L12 Ag3Au (Pm-3m) was studied in PET-OMAD-S (machine-learned potential), where its cell volume V (4 atoms) equals 66.59 Å³.
BaZnCdO3 (Imm2) was studied in r2SCAN+D3(BJ)-ATM, where its cell volume V (Z = 2) equals 175.4 Å³.
monoclinic Al₂TaNbO₈ (Cm, #8) was studied in PET-MAD-S 1.6+D3(BJ) (machine-learned potential), where its cell volume V (24 atoms) equals 283.4 Å³.
Within hybrid DFT (HSE06), tetragonal TiIrCoGe (I-4m2, #119) is found to have a cell volume V (Z = 2) of 105.5 Å³.
wurtzite InN (P63mc) was studied in DFT (PBEsol), where its cell volume V equals 61.99 Å³ and its number of atoms in the cell equals 4.
orthorhombic NiScF₇ (Imma, #74) was studied in DFT (r2SCAN), where its cell volume V equals 481.3 Å³ and its number of formula units Z equals 4.
orthorhombic Ba₂SrHfTi₂O₉ (Cmmm, #65) was studied in PBEsol+U, where its cell volume V equals 392.6 Å³ and its number of formula units Z equals 2.
Within DFT (r2SCAN), hexagonal KNbO₂ (P6₃/mmc, #194) is found to have a cell volume V (Z = 2) of 101.0 Å³.
Within DFT (r2SCAN), orthorhombic Sc₅Cr (Cmmm, #65) (remark: not the ground state) is found to have a cell volume V of 276.2 Å³, a number of atoms in the cell of 12 and a volume per atom of 23.02 Å³.
Within Stillinger-Weber (force field), trigonal Hg₃Zn₃Se₃TeS₂ (P31m, #157) is found to have a cell volume V (12 atoms) of 302.1 Å³.
hexagonal Lu₂NS (P6₃/mmc, #194) was studied in PET-OMat-S (machine-learned potential), where its cell volume V equals 131.7 Å³, its number of atoms in the cell equals 8 and its volume per atom equals 16.46 Å³.
Zr2Ti2C3 (C2/m) was studied in DFT (r2SCAN), where its cell volume V (Z = 2) equals 187.6 Å³.
rhombohedral VSn₃S₇Te (R3m, #160) was studied in SevenNet-0 (machine-learned potential), where its cell volume V (hexagonal axes, 36 atoms) equals 872.1 Å³.
Within r2SCAN+U, tetragonal Sr₂NiTeO₆ (I4/m, #87) is found to have a cell volume V of 248.2 Å³ and a number of atoms in the cell of 20.
Within DFT (PBE), orthorhombic Mg₂ZnO₃ (Immm, #71) is found to have a cell volume V of 117.6 Å³, a number of atoms in the cell of 12 and a volume per atom of 9.801 Å³.
tetragonal La₂Bi (I4/mmm, #139) was studied in CHGNet 0.3.0 (machine-learned potential), where its cell volume V equals 419.8 Å³ and its number of formula units Z equals 4.